First-principles data

HfTaAl6 intermetallic in P4/mmm, H_i
functional: r2SCAN
H–host binding energy for a single guest atom: -0.37 eV
V(host + one H atom) − V(host): 1.7 Å3
net spin moment change of the simulation cell after inserting one hydrogen atom: 0.00 μB

zirconium copper germanide (Zr3Cu4Ge4) in Immm
functional: r2SCAN
enthalpy of formation: -0.52 eV/atom